Task: estimate the DFT-r2SCAN result for Cu$_{4}$PdSi [#12].
Answer: nearest neighbours (Cu–Si) 2.39 Å and nearest neighbours (Pd–Si) 2.50 Å

Q: What does r²SCAN+rVV10 give for the 121Sb Mössbauer spectrum of C20H20AgF6N4Sb [I-4]?
A: The isomer shift against InSb (Sb) is 9.91 mm/s, the quadrupole coupling (Sb) is 0.25 mm/s, the field gradient Vzz (Sb) is -0.56 ×10²¹ V/m² and the field gradient's asymmetry (Sb) is 0.00.

Q: What does DFT-r2SCAN give for SnPt$_{6}$Sb [#123]?
A: The mean Bader basin volume (Pt) is 17.2 Å³, the mean Bader basin volume (Sn) is 13.6 Å³ and the mean Bader basin volume (Sb) is 15.2 Å³.

Task: estimate the DFT-r2SCAN result for Ba2Pt4CuGa3 [P-4m2].
Answer: plasma frequency 4.31 eV, rms Fermi velocity 5.79 ×10⁵ m/s, resistivity times mean free path 16.2 ×10⁻¹⁶ Ω m², lowest plasma frequency 2.77 eV, highest plasma frequency 4.91 eV and resistivity times mean free path along best axis 12.7 ×10⁻¹⁶ Ω m²

Task: estimate the DFT-r2SCAN result for Sn$_{4}$HfSc [#38].
Answer: resistivity times mean free path along worst axis 36.2 ×10⁻¹⁶ Ω m²

Q: What does DFT-r2SCAN give for Na$_{2}$In$_{2}$(HPO$_{4}$)$_{4}$·H$_{2}$O [#2]?
A: The theoretical least direct gap is 4.91 eV.

Task: estimate the r²SCAN with HSE06 band edges result for the point defect W$_\text{V}$ in VSr$_{2}$N$_{3}$ [#15] (at the allowed chemical potentials that minimize its formation energy) (remark: further charges may be stable).
Answer: formation energy with Fermi level at valence band top (charge +1) -1.79 eV

Q: What does DFT-r2SCAN give for ZrSc$_{2}$N$_{2}$ [#166]?
A: The volume is 14.5 Å³/atom.